When tetragonal YNiCuSn2 (I-4m2, No. 119) is calculated with DFT (r2SCAN), the ΔE_hull is 102 meV/atom, the E_coh is 4.23 eV/atom, the DOS at the Fermi level is 0.39 per eV per atom, the unrenormalized Sommerfeld coefficient γ_0 is 4.55 mJ/(mol K²), the mass per unit volume is 7.46 g cm⁻³ and the spin-orbit-corrected formation energy per atom is -0.391 eV/atom.
When monoclinic Na3PaNp2Te6 (C2/m, No. 12) is calculated with r2SCAN+rVV10, the ΔE_hull is 10 meV/atom, the E_coh is 4.17 eV/atom, the DOS at the Fermi level is 0.45 per eV per atom, the unrenormalized Sommerfeld coefficient γ_0 is 12.7 mJ/(mol K²), the mass per unit volume is 6.59 g cm⁻³ and the spin-orbit-corrected formation energy per atom is -1.201 eV/atom.
We ran r2SCAN+rVV10 on Ca2PtBi (P4/mmm) and found that its ΔE_hull is 144 meV/atom, its E_coh is 4.16 eV/atom, its DOS at the Fermi level is 0.28 per eV per atom, its unrenormalized Sommerfeld coefficient γ_0 is 2.68 mJ/(mol K²), its mass per unit volume is 8.04 g cm⁻³ and its spin-orbit-corrected formation energy per atom is -0.850 eV/atom.
We ran DFT (r2SCAN) on orthorhombic Y3Co3Cu (Cmcm, No. 63) and found that its ΔE_hull is 43 meV/atom, its E_coh is 4.46 eV/atom, its DOS at the Fermi level is 0.33 per eV per atom, its unrenormalized Sommerfeld coefficient γ_0 is 5.46 mJ/(mol K²) and its mass per unit volume is 6.43 g cm⁻³.
When LaMnRu (Imma) is calculated with DFT (r2SCAN), the ΔE_hull is 72 meV/atom, the E_coh is 4.64 eV/atom, the DOS at the Fermi level is 0.68 per eV per atom, the unrenormalized Sommerfeld coefficient γ_0 is 4.80 mJ/(mol K²) and the mass per unit volume is 8.12 g cm⁻³.
We ran DFT (r2SCAN) on Sr2AgZn (P4/mmm) and found that its ΔE_hull is 54 meV/atom, its E_coh is 2.17 eV/atom, its DOS at the Fermi level is 0.81 per eV per atom, its unrenormalized Sommerfeld coefficient γ_0 is 7.68 mJ/(mol K²) and its mass per unit volume is 4.91 g cm⁻³.
When rhombohedral Fe4Co8GaGe3 (R-3m, No. 166) is calculated with DFT (r2SCAN), the ΔE_hull is 0.0 meV/atom, the E_coh is 4.66 eV/atom, the DOS at the Fermi level is 0.16 per eV per atom, the unrenormalized Sommerfeld coefficient γ_0 is 5.9 mJ/(mol K²) and the mass per unit volume is 8.85 g cm⁻³.
We ran DFT (r2SCAN) on hexagonal BaIr2 (P6/mmm, No. 191) and found that its ΔE_hull is 198 meV/atom, its E_coh is 5.59 eV/atom, its DOS at the Fermi level is 1.01 per eV per atom, its unrenormalized Sommerfeld coefficient γ_0 is 7.14 mJ/(mol K²), its mass per unit volume is 11.15 g cm⁻³ and its spin-orbit-corrected formation energy per atom is -0.166 eV/atom.
When rhombohedral Cs2AcU3O12 (R-3m, No. 166) is calculated with DFT (r2SCAN), the ΔE_hull is 66 meV/atom, the E_coh is 6.14 eV/atom, the DOS at the Fermi level is 0.52 per eV per atom, the unrenormalized Sommerfeld coefficient γ_0 is 22.1 mJ/(mol K²), the mass per unit volume is 6.63 g cm⁻³ and the spin-orbit-corrected formation energy per atom is -3.121 eV/atom.
When hexagonal SrIrAl9 (P6_3/mmc, No. 194) is calculated with DFT (r2SCAN), the ΔE_hull is 1 meV/atom, the E_coh is 4.14 eV/atom, the DOS at the Fermi level is 0.34 per eV per atom, the unrenormalized Sommerfeld coefficient γ_0 is 8.8 mJ/(mol K²), the mass per unit volume is 4.25 g cm⁻³ and the spin-orbit-corrected formation energy per atom is -0.389 eV/atom.
When monoclinic Eu2Cr2O7 (C2/m, No. 12) is calculated with r2SCAN+U, the ΔE_hull is 125 meV/atom, the DOS at the Fermi level is 0.84 per eV per atom, the unrenormalized Sommerfeld coefficient γ_0 is 21.9 mJ/(mol K²) and the mass per unit volume is 5.18 g cm⁻³.
We ran DFT (r2SCAN) on tetragonal ScGa5Al (P4/mmm, No. 123) and found that its ΔE_hull is 99 meV/atom, its E_coh is 3.31 eV/atom, its DOS at the Fermi level is 0.34 per eV per atom, its unrenormalized Sommerfeld coefficient γ_0 is 5.60 mJ/(mol K²) and its mass per unit volume is 5.49 g cm⁻³.